Simulation summary

crystal, space group, functional, remark, B/G ratio, P-wave velocity V_P [km s⁻¹], speed of sound (transverse waves) [km s⁻¹], average sound velocity [km s⁻¹], Debye temperature T_D [K], amorphous limit of the lattice thermal conductivity [W/m-K]
W₂MnFe₃, P6₃/mmc, r2SCAN, "metallic, and in good metals electrons carry most of the heat", 1.75, 5.51, 3.14, 3.49, 447, 1.2
Ti₆Cr₇, R-3m, r2SCAN, "metallic, and in good metals electrons carry most of the heat", 3.94, 5.75, 2.51, 2.83, 351, 1.0